Simulation summary

formula, space group, method, remark, result
hcp Sr, P63/mmc, r2SCAN, -, cell volume V (2 atoms) 114.7 Å³
ordered CdSe0.5S0.5, P-4m2, r2SCAN, -, cell volume V 108.8 Å³; number of atoms in the cell 4
TaMoN2, Pmm2, r2SCAN, -, cell volume V (Z = 1) 41.74 Å³; volume per atom 10.43 Å³
CrP4 (chromium tetraphosphide), C2/c, rev-vdW-DF2, -, cell volume V 297.8 Å³; number of formula units Z 4; volume per atom 14.89 Å³
LaY2, P-6m2, PBEsol, -, cell volume V (6 atoms) 194.2 Å³
KLaPuCl6, P-31c, r2SCAN+rVV10, -, cell volume V 590.9 Å³; number of atoms in the cell 18; volume per atom 32.83 Å³
PdN2F14, I4/m, HSE06+D3, -, cell volume V 443.5 Å³; number of atoms in the cell 34
Y2RuFeZn, Imm2, PBEsol, -, cell volume V 187.2 Å³; number of atoms in the cell 10
K2Na6Ni3Ga4, P-3m1, r2SCAN+rVV10, -, cell volume V 1812 Å³; number of formula units Z 4; volume per atom 30.20 Å³
TiCu2, P6/mmm, r2SCAN, -, cell volume V (6 atoms) 91.98 Å³
Na2LaBiTeS3, Pm, PBEsol, -, cell volume V 209.7 Å³; number of atoms in the cell 8
MnTi2Ta17Nb4S16, Pm, LDA, -, cell volume V 686.0 Å³; number of formula units Z 1
InSb3O6, P21/c, r2SCAN+rVV10, -, cell volume V 630.0 Å³; number of atoms in the cell 40
AuAgCd2, Fm-3m, r2SCAN+rVV10, -, cell volume V (16 atoms) 296.5 Å³
Sr17Cu18CdP18, P-3m1, HSE06, -, cell volume V 1117 Å³; number of atoms in the cell 54
Sn3Sb2As, I4/mmm, PET-OMAD-S (machine-learned potential), -, cell volume V 318.9 Å³; number of atoms in the cell 12
Pb8Te7Se, Fmm2, PBEsol, -, cell volume V 2126 Å³; number of formula units Z 4
NaLiSi12C12, P3m1, r2SCAN, -, cell volume V 289.1 Å³; number of formula units Z 1
NiSb2 (nickel diantimonide), Pnnm, PET-OMAD-S (machine-learned potential), -, cell volume V (6 atoms) 124.0 Å³
Bi2CuUS6, R3, r2SCAN+rVV10, -, cell volume V (hexagonal axes) 745.5 Å³; number of formula units Z 3; volume per atom 24.85 Å³
Hf2ZrCo3, P4/mmm, r2SCAN, doubtful, cell volume V 96.72 Å³; number of formula units Z 1; volume per atom 16.12 Å³
Na2ZnHgH6, Fm-3m, r2SCAN, -, cell volume V 441.4 Å³; number of atoms in the cell 40
CoMnS2, P63mc, r2SCAN, -, cell volume V (8 atoms) 156.8 Å³
HgZn3Se3Te, P3m1, Stillinger-Weber (force field), -, cell volume V 201.3 Å³; number of atoms in the cell 8
TiZnSb2, I-42d, HSE06+D3, -, cell volume V (16 atoms) 452.2 Å³
Ga4NAs2P, I-42m, HSE06, -, cell volume V (Z = 2) 301.1 Å³
NaBeAs, P63/mmc, HSE06, -, cell volume V (6 atoms) 112.2 Å³
ScNi4Cu2, I4/mmm, r2SCAN, -, cell volume V (14 atoms) 170.5 Å³
GeMoCSn, P-4m2, r2SCAN, -, cell volume V (Z = 2) 152.3 Å³
LaTiCu2Ni2, P-3m1, PET-OMat-S (machine-learned potential), -, cell volume V (Z = 1) 99.68 Å³
zinc-blende magnesium selenide, F-43m, mBEEF, -, cell volume V 209.3 Å³; number of formula units Z 4
TlRhSn2S6, P-31m, r2SCAN+rVV10, -, cell volume V 266.9 Å³; number of formula units Z 1